Simulation summary

Compound  Symmetry  Theory  Volume [Å³/atom]
Al1 Se1  P63/mmc, #194  r2SCAN+rVV10  25.0
Na4In2PSb  Amm2  HSE12s  26.5
Si1 Ta1 Te1  P4/nmm, #129  r2SCAN+D4  21.2
As1 Bi3 Ge2 Hg2  C2, #5  r2SCAN+rVV10  30.9